{"compound": "TaWMo₂", "space_group": "C2/m", "method": "optB88-vdW", "unit cell volume [Å³]": 131.6, "number of formula units Z": 2, "volume per atom [Å³]": 16.45}
{"compound": "K₄PdPtH₄", "space_group": "Cmmm", "method": "optB88-vdW", "cell volume [Å³]": 404.1, "number of formula units Z": 2}
{"compound": "Ge7C", "space_group": "P3m1", "method": "PET-MAD-S 1.6 (machine-learned potential)", "volume of the unit cell [Å³]": 160.7, "number of atoms in the cell": 8}
{"compound": "Nb₂WSe₄S₂", "space_group": "R3m", "method": "r2SCAN+rVV10", "conventional cell volume (hexagonal axes, Z = 3) [Å³]": 563.0}